Simulation summary

Within r2SCAN meta-GGA, Fe3Co2Pt [P4/mmm, tetragonal] (remark: another spin order may be lower) is found to have a total magnetic moment of 12.86 μB per formula unit. SmHg3 [Pm-3m, cubic] was studied in r2SCAN meta-GGA (remark: 4f moments left out), where its total magnetic moment equals 0.00 μB per formula unit. DyBi [Fm-3m] was studied in r2SCAN meta-GGA (remark: 4f moments left out), where its net magnetic moment equals 0.00 μB per formula unit. YSiTe3 [P21/c, monoclinic] was studied in r2SCAN meta-GGA, where its net moment per formula unit equals 0.00 μB. Within r2SCAN+rVV10, W4Si8N16Se3 [P1, triclinic] is found to have a net magnetic moment of 0.00 μB/formula unit. Within r2SCAN+rVV10, C14 ScRu2 is found to have a magnetic moment per formula unit of 0.00 μB. σ-Ni2P2O7 was studied in r2SCAN+U+rVV10, where its total spin moment per formula unit equals 0.00 μB. Within GGA-PBE, Tl2PtCl6 [Fm-3m] is found to have a net moment of 0.00 μB/formula unit. Li3Co2Ge2 [R-3m, rhombohedral] was studied in r2SCAN meta-GGA, where its total spin moment per formula unit equals 0.00 μB. Within r2SCAN meta-GGA, LiTmSiO4 [Pnma] (remark: 4f moments left out) is found to have a magnetic moment of 0.00 μB/formula unit. Within r2SCAN meta-GGA, In2Nb4N3 [P-6m2, hexagonal] is found to have a total magnetic moment of 0.00 μB/formula unit. Within r2SCAN+U, CdInTiF6 [P1, triclinic] (remark: the magnetic order is undecided) is found to have a net magnetic moment of 1.00 μB per formula unit. BaSc2F8 [Fm-3m, cubic] was studied in r2SCAN meta-GGA, where its net magnetic moment equals 0.00 μB per formula unit. BaSrNi2O6 [P-6m2, hexagonal] was studied in r2SCAN+rVV10, where its net magnetic moment equals 0.00 μB/formula unit. Within PBE+U, SrMn2P2O10 [Fddd, orthorhombic] (remark: another spin order may be lower) is found to have a total spin moment of 6.0 μB/formula unit. SnBiAsTe [F-43m, cubic] was studied in r2SCAN+rVV10, where its net moment equals 0.00 μB/formula unit. InCrS3 [Cmc21, orthorhombic] was studied in PBEsol+SOC (remark: other calculations of this phase find no net moment), where its total magnetic moment per formula unit equals 3.00 μB. Sc7Ti4N12 [P-1, triclinic] was studied in GGA-PBEsol, where its net moment equals 0.00 μB/formula unit. CoHg5O6 [P3m1, trigonal] was studied in GGA-PBEsol (remark: another spin order may be lower), where its net moment m per formula unit equals 3.30 μ_B. Cr2TaNbC4 [R-3m, rhombohedral] was studied in r2SCAN+rVV10 (remark: another spin order may be lower), where its total spin moment equals 4.56 μB per formula unit. Nd4HfTi3O14 [R-3m, rhombohedral] was studied in r2SCAN meta-GGA (remark: 4f moments left out), where its total spin moment equals 0.00 μB per formula unit. Fe2CoAu [P4/mmm, tetragonal] was studied in GGA-PBEsol (remark: another spin order may be lower), where its net magnetic moment equals 7.31 μB/formula unit. CsSiN2H [C2/c] was studied in r2SCAN meta-GGA, where its net moment per formula unit equals 0.00 μB. Nb2Fe [I4/mmm] was studied in PBEsol+SOC, where its net moment m per formula unit equals 0.71 μ_B.